Simulation summary

With PET-OMat-S (machine-learned potential), we obtain for tetragonal In2Ni12VTa (space group I4/mmm) an E_f of -0.21 eV atom⁻¹.
With DFT (r2SCAN), we obtain for tetragonal GaInCu2Ag2Sc2 (space group P-4m2) (2/2 superlattice) a N(E) within ~0.4 eV of E_F of 0.347 states/eV per atom.
With DFT (r2SCAN), we obtain for hexagonal CuCaAs (space group P6_3/mmc) a VB1–VB2 splitting of 0.00 eV.
With DFT (r2SCAN), we obtain for tetragonal Pt2HfMgSb2 (space group I-42d) a calculated E_g of 0.00 eV.